DFT results

Al2 Cs3 Sb3 (space group #11), interstitial antimony (Sb_i); r²SCAN+rVV10 with HSE06 band edges; E_ZPL (hole capture, initial charge 0): 0.64 eV; relaxation energy E_rel (hole capture, initial charge 0): 0.24 eV; mean energy of the phonons coupled to hole capture by a centre of charge 0: 16 meV; lower bound on the HR factor for hole capture at charge 0: 14.6; ΔEb (classical, nonradiative hole capture, q = 0): 0.16 eV; emission peak energy for radiative hole capture in charge state 0: 0.40 eV
Hf1 Ti1 W4 (space group #216), (2 1 1)-oriented surface; DFT-r2SCAN; specific surface energy: 3.3 J/m^2